First-principles data

- orthorhombic VNb2Ti3GeSi2 in Amm2: r2SCAN unit cell volume 281.7 Å³, number of atoms in the cell 18
- huanzalaite (magnesium tungstate): vdW-DF-cx unit cell volume (12 atoms) 132.2 Å³
- orthorhombic Cu2GeS3 (copper germanium sulfide) in Imm2: PBEsol unit cell volume (Z = 2) 215.7 Å³, volume per atom 17.97 Å³
- wurtzite indium phosphide: PET-MAD-S 1.6 (machine-learned potential) conventional cell volume (Z = 2) 102.9 Å³